r2SCAN+DMFT at 600 K with a fixed double counting, paramagnetic run on Co3Ni6Pd2H5 [P-3m1, No. 164], double counting: fixed, bands: r2scan, kelvin: 600 finished: PM-state E_gap (DMFT) = 0.0 eV, largest dynamically screened local magnetic moment along a single axis in the paramagnetic phase (DMFT) = 1.40 Bohr magnetons, largest equal-time local moment ⟨m_z²⟩^(1/2) from dynamical mean-field theory (DMFT) = 1.82 Bohr magnetons
r2SCAN+DMFT at 600 K with J = 0.3 eV and a fixed double counting, paramagnetic run on Mn3Co4Ge [I4/mmm, No. 139], j: 0.3, double counting: fixed, bands: r2scan, kelvin: 600 finished: PM-state E_gap (DMFT) = 0.0 eV, largest dynamically screened local magnetic moment along a single axis in the paramagnetic phase (DMFT) = 0.98 Bohr magnetons, largest equal-time local moment ⟨m_z²⟩^(1/2) from dynamical mean-field theory (DMFT) = 1.88 Bohr magnetons
r2SCAN+DMFT at 600 K with a fixed double counting, paramagnetic run on Co3Rh5 [Amm2, No. 38], double counting: fixed, bands: r2scan, kelvin: 600 finished: PM-state E_gap (DMFT) = 0.0 eV, largest dynamically screened local magnetic moment along a single axis in the paramagnetic phase (DMFT) = 0.90 Bohr magnetons, largest equal-time local moment ⟨m_z²⟩^(1/2) from dynamical mean-field theory (DMFT) = 1.68 Bohr magnetons
PBEsol+DMFT at 600 K with a fixed double counting, paramagnetic run on V2Te3 [C2/m, No. 12], double counting: fixed, bands: pbesol, kelvin: 600 finished: PM-state E_gap (DMFT) = 0.0 eV, largest dynamically screened local magnetic moment along a single axis in the paramagnetic phase (DMFT) = 2.55 Bohr magnetons, largest equal-time local moment ⟨m_z²⟩^(1/2) from dynamical mean-field theory (DMFT) = 2.88 Bohr magnetons
PBEsol+DMFT at 600 K with a fixed double counting, paramagnetic run on V3Zn2N [P4_132, No. 213], double counting: fixed, bands: pbesol, kelvin: 600 finished: PM-state E_gap (DMFT) = 0.0 eV, mass enhancement m*/m from DFT+DMFT = 1.30, Sommerfeld coefficient γ per formula unit from DMFT = 5.7 mJ/(mol K²), largest dynamically screened local magnetic moment along a single axis in the paramagnetic phase (DMFT) = 0.11 Bohr magnetons, largest equal-time local moment ⟨m_z²⟩^(1/2) from dynamical mean-field theory (DMFT) = 1.85 Bohr magnetons
r2SCAN+DMFT at 600 K with a fixed double counting, paramagnetic run on Mn12Ge5 [R32, No. 155] finished: PM-state E_gap (DMFT) = 0.0 eV, largest equal-time local moment ⟨m_z²⟩^(1/2) from dynamical mean-field theory (DMFT) = 3.54 Bohr magnetons, largest dynamically screened local magnetic moment along a single axis in the paramagnetic phase (DMFT) = 3.31 Bohr magnetons
PBEsol+DMFT at 600 K with a fixed double counting, paramagnetic run on Ti3V [Fm-3m] finished: PM-state E_gap (DMFT) = 0.0 eV, mass enhancement m*/m from DFT+DMFT = 1.45, Sommerfeld coefficient γ per formula unit from DMFT = 35.7 mJ/(mol K²), largest equal-time local moment ⟨m_z²⟩^(1/2) from dynamical mean-field theory (DMFT) = 2.20 Bohr magnetons, largest dynamically screened local magnetic moment along a single axis in the paramagnetic phase (DMFT) = 1.01 Bohr magnetons
r2SCAN+DMFT at 600 K with U = 3 eV and a fixed double counting, paramagnetic run on Ca2Pd2Ge [Fdd2, No. 43], u: 3.0, double counting: fixed, bands: r2scan, kelvin: 600 finished: PM-state E_gap (DMFT) = 0.0 eV, mass enhancement m*/m from DFT+DMFT = 1.00, Sommerfeld coefficient γ per formula unit from DMFT = 1.0 mJ/(mol K²), largest dynamically screened local magnetic moment along a single axis in the paramagnetic phase (DMFT) = 0.01 Bohr magnetons, largest equal-time local moment ⟨m_z²⟩^(1/2) from dynamical mean-field theory (DMFT) = 0.56 Bohr magnetons